According to PBEsol, SrAsP (Pna21, #33) has a calculated energy gap of 1.06 eV.